{"formula": "InAlSeS2", "sg": "Cmc21", "xc": "r²SCAN", "cell volume V [Å³]": 484.6, "number of atoms in the cell": 20}